Calculated properties

With PBEsol, we obtain for ZrPd in Cmcm a cell volume (Z = 4) of 147.9 Å³ and a volume per atom of 18.49 Å³.

Calculations on Al8As3PSb4 in No. 5 with PBEsol yield a cell volume (32 atoms) of 817.5 Å³.

With PET-MAD-S 1.6 (machine-learned potential), we obtain for Rb2Pb2AsBi in No. 156 a cell volume (6 atoms) of 233.6 Å³.

With rVV10, we obtain for VSe2 in No. 166 a cell volume (hexagonal axes, 9 atoms) of 190.4 Å³.

Calculations on BiAuTeSe in No. 160 with r²SCAN yield a cell volume (hexagonal axes, 12 atoms) of 317.1 Å³.

Calculations on CsCl-type AgY with PET-OMAD-S (machine-learned potential) yield a cell volume of 45.92 Å³, a number of formula units Z of 1 and a volume per atom of 22.96 Å³.

With PBEsol, we obtain for Zn3Mg2SSe4 in No. 160 a cell volume (hexagonal axes) of 694.2 Å³ and a number of formula units Z of 3.

Calculations on Ga2NP in No. 26 with PBE yield a cell volume of 127.1 Å³ and a number of atoms in the cell of 8.

Calculations on ZnCd2Se3 in No. 119 with PET-OMAD-S (machine-learned potential) yield a cell volume of 313.3 Å³, a number of atoms in the cell of 12 and a volume per atom of 26.11 Å³.

With PBEsol, we obtain for CuPt7 in No. 225 a cell volume (32 atoms) of 468.6 Å³.

With PET-OMat-S (machine-learned potential), we obtain for Ru3CuZn4 in Cmcm a cell volume of 436.9 Å³ and a number of formula units Z of 4.

With r2SCAN+rVV10, we obtain for BeCuMn2 in No. 129 a cell volume (Z = 2) of 94.08 Å³ and a volume per atom of 11.76 Å³.

With r2SCAN+U, we obtain for Mo3FeBa4O16 in No. 81 a cell volume of 396.5 Å³, a number of formula units Z of 1 and a volume per atom of 16.52 Å³.

With PBE, we obtain for PdK2As2 in No. 63 a cell volume of 584.2 Å³, a number of atoms in the cell of 20 and a volume per atom of 29.21 Å³.

With r2SCAN+rVV10, we obtain for C20H20Br4O8 in No. 2 a cell volume of 573.6 Å³ and a number of atoms in the cell of 52.

Calculations on Ba3SrF8 in Pm-3m with LDA yield a cell volume of 211.9 Å³ and a number of formula units Z of 1.

With r²SCAN, we obtain for In2TlF7 in No. 65 a cell volume (20 atoms) of 306.0 Å³.

Calculations on NaAgTe in P63/mmc with r²SCAN yield a cell volume (Z = 2) of 157.7 Å³.

Calculations on BaCaVO4 in P4/nmm with r2SCAN+U yield a cell volume (14 atoms) of 191.2 Å³.

Calculations on Sc3PtAl3Ge2 in P-62m with r²SCAN yield a cell volume of 157.4 Å³ and a number of formula units Z of 1.

With r²SCAN, we obtain for Zn2AuPd in No. 123 a cell volume of 59.12 Å³, a number of atoms in the cell of 4 and a volume per atom of 14.78 Å³.

With PBEsol, we obtain for PtCoFe2 in No. 47 a cell volume of 48.68 Å³, a number of formula units Z of 1 and a volume per atom of 12.17 Å³.

With PBEsol, we obtain for SnTiSe4 in No. 74 a cell volume of 580.5 Å³ and a number of formula units Z of 4.

With PET-OMat-S (machine-learned potential), we obtain for MnCoPtNi5 in Pmmm a cell volume (Z = 1) of 93.84 Å³.

With PET-MAD-S 1.6 (machine-learned potential), we obtain for LuYOsZn in F-43m a cell volume of 318.7 Å³ and a number of atoms in the cell of 16.

With HSE06, we obtain for Zn3Pd2Mg in No. 191 a cell volume of 98.19 Å³ and a number of formula units Z of 1.

Calculations on Hf2SrBaO6 in No. 123 with PBEsol yield a cell volume of 139.9 Å³ and a number of formula units Z of 1.

With SevenNet-l3i5 (machine-learned potential), we obtain for L21 GaPd2Sc a cell volume of 261.9 Å³ and a number of formula units Z of 4.

Calculations on Lu4Sb2O in No. 139 with MACE-MPA-0 (machine-learned potential) (remark: doubtful: it relaxed to a cell whose proportions differ from the given one's by over 8%) yield a cell volume of 314.5 Å³, a number of formula units Z of 2 and a volume per atom of 22.46 Å³.

Calculations on pyrite-type CoPS with PET-OMat-S+D3(BJ) (machine-learned potential) yield a cell volume of 152.7 Å³ and a number of atoms in the cell of 12.

With AM05, we obtain for YbAgGe in P-62m a cell volume of 179.6 Å³ and a number of formula units Z of 3.

With MACE-MPA-0 (machine-learned potential), we obtain for NbVO4 in No. 65 a cell volume of 139.7 Å³ and a number of formula units Z of 2.